DFT results

V₂CoPt₂ (C2/m) / r2SCAN / energy above hull: 116 meV/atom / cohesive energy: 5.51 eV/atom / states at Fermi level: 0.68 per eV per atom / unenhanced Sommerfeld coefficient: 7.95 mJ/(mol K²) / density: 13.33 g/cm³ / formation energy with spin-orbit coupling: -0.424 eV/atom
Ca₃Mg₂Rh (C2/c) / r2SCAN / energy above hull: 86 meV/atom / cohesive energy: 2.70 eV/atom / states at Fermi level: 0.62 per eV per atom / unenhanced Sommerfeld coefficient: 8.82 mJ/(mol K²) / density: 2.76 g/cm³
BaAgAu2In (I-4m2) / r2SCAN / energy above hull: 28 meV/atom / cohesive energy: 3.38 eV/atom / states at Fermi level: 0.35 per eV per atom / unenhanced Sommerfeld coefficient: 4.10 mJ/(mol K²) / density: 9.94 g/cm³ / formation energy with spin-orbit coupling: -0.547 eV/atom
Ti3VIr6 (P21/m) / r2SCAN / energy above hull: 78 meV/atom / cohesive energy: 6.90 eV/atom / states at Fermi level: 0.57 per eV per atom / unenhanced Sommerfeld coefficient: 13.5 mJ/(mol K²) / density: 15.4 g/cm³ / formation energy with spin-orbit coupling: -0.750 eV/atom
Mg₂PdAgAu₄ (P4/mmm) / r2SCAN / energy above hull: 26 meV/atom / cohesive energy: 3.43 eV/atom / states at Fermi level: 0.30 per eV per atom / unenhanced Sommerfeld coefficient: 5.68 mJ/(mol K²) / density: 12.92 g/cm³ / formation energy with spin-orbit coupling: -0.430 eV/atom
Y₅Mg₄Ru₄ (I4/m) / r2SCAN / energy above hull: 45 meV/atom / cohesive energy: 4.26 eV/atom / states at Fermi level: 0.40 per eV per atom / unenhanced Sommerfeld coefficient: 12.2 mJ/(mol K²) / density: 5.67 g/cm³
V₃Ir₇ (C2/m) / r2SCAN / energy above hull: 48 meV/atom / cohesive energy: 6.90 eV/atom / states at Fermi level: 0.68 per eV per atom / unenhanced Sommerfeld coefficient: 16.1 mJ/(mol K²) / density: 18 g/cm³ / formation energy with spin-orbit coupling: -0.515 eV/atom
Ba₅S₄I (C2/m) / r2SCAN+rVV10 / energy above hull: 5 meV/atom / cohesive energy: 4.77 eV/atom / states at Fermi level: 0.26 per eV per atom / unenhanced Sommerfeld coefficient: 6.2 mJ/(mol K²) / density: 4.60 g/cm³ / formation energy with spin-orbit coupling: -2.281 eV/atom
Ba2CuRuO6 (I4/mmm) / r2SCAN+U / energy above hull: 27 meV/atom / states at Fermi level: 0.51 per eV per atom / unenhanced Sommerfeld coefficient: 12.0 mJ/(mol K²) / density: 6.76 g/cm³
Ba₂Ga₃Al₆ (P6̄2m) / r2SCAN / energy above hull: 56 meV/atom / cohesive energy: 3.41 eV/atom / states at Fermi level: 0.30 per eV per atom / unenhanced Sommerfeld coefficient: 7.7 mJ/(mol K²) / density: 4.34 g/cm³
Y₂Si (Cmcm) / r2SCAN / energy above hull: 79 meV/atom / cohesive energy: 4.92 eV/atom / states at Fermi level: 0.27 per eV per atom / unenhanced Sommerfeld coefficient: 1.92 mJ/(mol K²) / density: 4.36 g/cm³
Y4SbSe3 (Cmmm) / r2SCAN+rVV10 / energy above hull: 8 meV/atom / cohesive energy: 5.41 eV/atom / states at Fermi level: 0.42 per eV per atom / unenhanced Sommerfeld coefficient: 8.00 mJ/(mol K²) / density: 5.91 g/cm³ / formation energy with spin-orbit coupling: -1.880 eV/atom
Ca₄Ir₆O₁₉ (I23) / r2SCAN / energy above hull: 36 meV/atom / cohesive energy: 5.15 eV/atom / states at Fermi level: 0.19 per eV per atom / unenhanced Sommerfeld coefficient: 13.1 mJ/(mol K²) / density: 7.19 g/cm³ / formation energy with spin-orbit coupling: -1.548 eV/atom
PtSc₆S₄ (Cmcm) / r2SCAN / energy above hull: 8 meV/atom / cohesive energy: 5.61 eV/atom / states at Fermi level: 0.45 per eV per atom / unenhanced Sommerfeld coefficient: 11.6 mJ/(mol K²) / density: 4.79 g/cm³ / formation energy with spin-orbit coupling: -1.821 eV/atom
FeNi₅Pt₆ (Cmmm) / r2SCAN / energy above hull: 0.0 meV/atom / cohesive energy: 5.36 eV/atom / states at Fermi level: 0.83 per eV per atom / unenhanced Sommerfeld coefficient: 23.4 mJ/(mol K²) / density: 15.87 g/cm³ / formation energy with spin-orbit coupling: -0.181 eV/atom
Y₂GaS (Cmcm) / r2SCAN / energy above hull: 4 meV/atom / cohesive energy: 5.05 eV/atom / states at Fermi level: 0.39 per eV per atom / unenhanced Sommerfeld coefficient: 3.64 mJ/(mol K²) / density: 5.16 g/cm³
Zn₃Al₁₂Ge (P4/mmm) / r2SCAN / energy above hull: 70 meV/atom / cohesive energy: 3.14 eV/atom / states at Fermi level: 0.35 per eV per atom / unenhanced Sommerfeld coefficient: 13.1 mJ/(mol K²) / density: 3.88 g/cm³
ThReI (R-3m) / r2SCAN+rVV10 / energy above hull: 0.0 meV/atom / cohesive energy: 6.00 eV/atom / states at Fermi level: 0.52 per eV per atom / unenhanced Sommerfeld coefficient: 3.66 mJ/(mol K²) / density: 9.74 g/cm³ / formation energy with spin-orbit coupling: -0.712 eV/atom
SrRhZn (P4/nmm) / r2SCAN / energy above hull: 11 meV/atom / cohesive energy: 3.31 eV/atom / states at Fermi level: 0.37 per eV per atom / unenhanced Sommerfeld coefficient: 2.61 mJ/(mol K²) / density: 6.00 g/cm³
Na₂Sc₂Bi₂O (I4/mmm) / r2SCAN / energy above hull: 24 meV/atom / cohesive energy: 3.93 eV/atom / states at Fermi level: 0.05 per eV per atom / unenhanced Sommerfeld coefficient: 0.84 mJ/(mol K²) / density: 5.78 g/cm³ / formation energy with spin-orbit coupling: -1.400 eV/atom
HfPd₅Ag₂ (I4/mmm) / r2SCAN / energy above hull: 0.0 meV/atom / cohesive energy: 4.57 eV/atom / states at Fermi level: 0.32 per eV per atom / unenhanced Sommerfeld coefficient: 6.08 mJ/(mol K²) / density: 12.05 g/cm³ / formation energy with spin-orbit coupling: -0.491 eV/atom
Pd₅Pt₄In₄ (I4/m) / r2SCAN / energy above hull: 49 meV/atom / cohesive energy: 4.54 eV/atom / states at Fermi level: 0.39 per eV per atom / unenhanced Sommerfeld coefficient: 12.1 mJ/(mol K²) / density: 13.77 g/cm³ / formation energy with spin-orbit coupling: -0.459 eV/atom
Cu₇GaAl₄ (P1̄) / r2SCAN / energy above hull: 38 meV/atom / cohesive energy: 3.88 eV/atom / states at Fermi level: 0.19 per eV per atom / unenhanced Sommerfeld coefficient: 5.4 mJ/(mol K²) / density: 6.78 g/cm³
LaAu3In4 (P4/mmm) / r2SCAN / energy above hull: 2 meV/atom / cohesive energy: 3.53 eV/atom / states at Fermi level: 0.42 per eV per atom / unenhanced Sommerfeld coefficient: 8.00 mJ/(mol K²) / density: 10.35 g/cm³ / formation energy with spin-orbit coupling: -0.576 eV/atom